Calculated properties

TiWB$_2$ (space group Pmma); r2SCAN; cell volume V (8 atoms): 82.16 Å³; volume per atom: 10.27 Å³
Rb$_4$CuHg$_3$F$_{12}$ (space group I4/mmm); r2SCAN+U; unit cell volume: 705.6 Å³; number of atoms in the cell: 40
NaGaO$_2$ (space group I$\bar{4}$2d); r2SCAN; unit-cell volume: 205.9 Å³; number of atoms in the cell: 16
Fe$_2$GeSi (space group P2$_1$); PBE; unit cell volume (8 atoms): 95.34 Å³
InAl$_3$AsSb$_3$ (space group Cm); r2SCAN+D4; volume of the unit cell (16 atoms): 458.4 Å³; volume per atom: 28.65 Å³
MoSiC2 (space group P63mc); r2SCAN; unit cell volume (8 atoms): 92.97 Å³
Mg$_4$Mn$_5$(AsO$_4$)$_6$ (space group P2$_1$/c); r2SCAN; cell volume V: 976.6 Å³; number of formula units Z: 2
CuS (space group I4/mmm); PBE; volume of the unit cell (8 atoms): 140.1 Å³; volume per atom: 17.51 Å³
Mg2Y2Ag3Au (space group I4mm); MACE-MPA-0 (machine-learned potential); cell volume (16 atoms): 340.5 Å³
PdCdCu$_3$ (space group C2/c); r2SCAN; unit cell volume: 275.3 Å³; number of formula units Z: 4
CoGa$_2$ (space group P4/mmm); LDA; cell volume (3 atoms): 42.63 Å³; volume per atom: 14.21 Å³
ScInN$_2$ (space group P3m1); r2SCAN; cell volume (8 atoms): 118.9 Å³; volume per atom: 14.86 Å³
Mo$_2$ZrSe$_5$Te (space group P3m1); rev-vdW-DF2; unit cell volume (9 atoms): 200.0 Å³
PdAuSn$_8$ (space group C222); PBEsol; cell volume: 481.1 Å³; number of formula units Z: 2
CsRbOsO$_2$F$_4$ (space group Cm); SevenNet-l3i5 (machine-learned potential); unit cell volume: 340.7 Å³; number of formula units Z: 2
Sr4NbSb3O14 (space group Cm); PBEsol; cell volume V: 616.9 Å³; number of atoms in the cell: 44
Pd (space group Fm-3m); GFN1-xTB (tight binding); cell volume: 63.37 Å³; number of atoms in the cell: 4
KRuO$_3$ (space group P2$_1$/c); MACE-MPA-0 (machine-learned potential); unit cell volume (Z = 4): 402.6 Å³
zinc blende CdSe; PBE+D3(BJ); unit cell volume (8 atoms): 231.9 Å³
Rh$_3$Sn (space group Pm$\bar{3}$m); SCAN+rVV10; unit cell volume (Z = 1): 59.61 Å³; volume per atom: 14.90 Å³
rock-salt TaC (space group Fm-3m); LDA; unit cell volume: 86.63 Å³; number of atoms in the cell: 8
Cs$_2$ZrI$_4$Br$_2$ (space group C2/m); r2SCAN+rVV10; volume of the unit cell: 727.6 Å³; number of atoms in the cell: 18
GeBi$_4$Br$_2$ (space group R$\bar{3}$m); r2SCAN+D4; volume of the unit cell (hexagonal axes): 677.2 Å³; number of atoms in the cell: 21
NiAs-type TiS; LDA; unit cell volume: 55.78 Å³; number of formula units Z: 2; volume per atom: 13.94 Å³